Simulation summary

## Cu3Mo2O8(OH)2 [P21/c]
r2SCAN+U results
total magnetic moment per formula unit: 1.00 μB

## BaVS3 [Cmc21, orthorhombic]
WC results
remark: other calculations of this phase find no net moment
total magnetic moment per formula unit: 0.56 μB

## Ag2HgSnTe3S [Cm, monoclinic]
r2SCAN+rVV10 results
total magnetic moment per formula unit: 0.00 μB

## CaAu4Cd2 [I4/mmm, tetragonal]
r2SCAN+rVV10 results
total magnetic moment per formula unit: 0.00 μB

## Hf3Co2CuInSb2 [Imm2, orthorhombic]
r2SCAN results
total magnetic moment per formula unit: 0.00 μB

## Sb3Te [Cmcm, orthorhombic]
rev-vdW-DF2 results
total magnetic moment per formula unit: 0.00 μB

## La6P2N [P21/c]
r2SCAN+rVV10 results
total magnetic moment per formula unit: 0.42 μB

## CrSbS8 [P1, triclinic]
PBE results
total magnetic moment per formula unit: 0.00 μB

## Ti3TaN4 [R-3m, rhombohedral]
r2SCAN results
total magnetic moment per formula unit: 0.00 μB

## RuGaO3 [R-3, rhombohedral]
HSE06 results
remark: another spin order may be lower
total magnetic moment per formula unit: 1.0 μB

## LuSmTe2 [R-3m, rhombohedral]
PBEsol results
remark: another spin order may be lower
total magnetic moment per formula unit: 6.07 μB

## Co4Pt3Mn2 [C2/m, monoclinic]
HSE06 results
remark: another spin order may be lower
total magnetic moment per formula unit: 16.77 μB

## TlRuOCl4 [C2/m, monoclinic]
r2SCAN+rVV10 results
total magnetic moment per formula unit: 0.00 μB

## Ni2ZrAl [Fm-3m, cubic]
r2SCAN results
total magnetic moment per formula unit: 0.00 μB

## SrRuNiO6 [P312, trigonal]
TASK results
total magnetic moment per formula unit: 2.00 μB

## LiCaLaN2 [P3m1, trigonal]
r2SCAN+rVV10 results
total magnetic moment per formula unit: 0.00 μB